DFT results

We ran r2SCAN+rVV10 on C₃H₆BiI₂NS₂ [C2/c, monoclinic] and found that its distance to the convex hull is 146 meV/atom, its crystal binding energy relative to isolated atoms is 3.77 eV per atom, its calculated density is 3.63 g/cm^3 and its formation energy E_f calculated with spin–orbit coupling (SOC) is -0.175 eV per atom. When ZnMg₂O₃ [P3̄m1, trigonal] is calculated with r2SCAN, the distance to the convex hull is 34 meV/atom, the crystal binding energy relative to isolated atoms is 4.73 eV per atom and the calculated density is 4.75 g/cm^3. We ran r2SCAN+rVV10 on Sr₆AsP₂Cl₃ [C2/m, monoclinic] and found that its distance to the convex hull is 16 meV/atom, its crystal binding energy relative to isolated atoms is 4.13 eV per atom and its calculated density is 3.56 g/cm^3. When KDySiS4 [P21] is calculated with r2SCAN (remark: 4f levels left out), the distance to the convex hull is 0.0 meV/atom and the calculated density is 3.43 g/cm^3. When USeBr [P-1] is calculated with r2SCAN+rVV10, the distance to the convex hull is 50 meV/atom, the crystal binding energy relative to isolated atoms is 5.05 eV per atom, the calculated density is 7.24 g/cm^3 and the formation energy E_f calculated with spin–orbit coupling (SOC) is -1.602 eV per atom. We ran r2SCAN+U on NiCuF₄ [Pc, monoclinic] and found that its distance to the convex hull is 24 meV/atom and its calculated density is 4.93 g/cm^3. We ran r2SCAN+rVV10 on Sr₃TeS₂ [P3̄m1, trigonal] and found that its distance to the convex hull is 37 meV/atom, its crystal binding energy relative to isolated atoms is 4.72 eV per atom, its calculated density is 4.16 g/cm^3 and its formation energy E_f calculated with spin–orbit coupling (SOC) is -2.300 eV per atom. When PdCa₅O₆ [C2/m, monoclinic] is calculated with r2SCAN, the distance to the convex hull is 86 meV/atom, the crystal binding energy relative to isolated atoms is 5.35 eV per atom and the calculated density is 4.19 g/cm^3. We ran r2SCAN+U+rVV10 on MnCuBr₃ [P2₁/m, monoclinic] and found that its distance to the convex hull is 34 meV/atom and its calculated density is 4.84 g/cm^3. We ran r2SCAN+rVV10 on TeSO₅ [P1̄, triclinic] and found that its distance to the convex hull is 0.0 meV/atom, its crystal binding energy relative to isolated atoms is 4.10 eV per atom, its calculated density is 4.26 g/cm^3 and its formation energy E_f calculated with spin–orbit coupling (SOC) is -1.254 eV per atom. We ran r2SCAN on InBeRbF₆ [P2₁/m, monoclinic] and found that its distance to the convex hull is 2 meV/atom, its crystal binding energy relative to isolated atoms is 4.50 eV per atom and its calculated density is 4.67 g/cm^3. We ran r2SCAN on YTbO₂Te [P2₁/m, monoclinic] (remark: 4f levels left out) and found that its distance to the convex hull is 0.0 meV/atom, its calculated density is 6.61 g/cm^3 and its formation energy E_f calculated with spin–orbit coupling (SOC) is -3.269 eV per atom. We ran r2SCAN on Au₅Tb₂F₂₁ [P1̄, triclinic] (remark: 4f levels left out) and found that its distance to the convex hull is 0.0 meV/atom, its calculated density is 6.71 g/cm^3 and its formation energy E_f calculated with spin–orbit coupling (SOC) is -2.148 eV per atom. We ran r2SCAN+rVV10 on Cs4AuH3 [Pmmm] and found that its distance to the convex hull is 58 meV/atom, its crystal binding energy relative to isolated atoms is 1.99 eV per atom, its calculated density is 4.26 g/cm^3 and its formation energy E_f calculated with spin–orbit coupling (SOC) is -0.233 eV per atom. We ran r2SCAN+U on WCoO₃F₂ [Cmcm, orthorhombic] and found that its distance to the convex hull is 17 meV/atom and its calculated density is 6.15 g/cm^3. When C₂₆H₂₂O₁₀ [P1̄, triclinic] is calculated with r2SCAN+rVV10, the distance to the convex hull is 191 meV/atom, the crystal binding energy relative to isolated atoms is 5.20 eV per atom and the calculated density is 1.48 g/cm^3.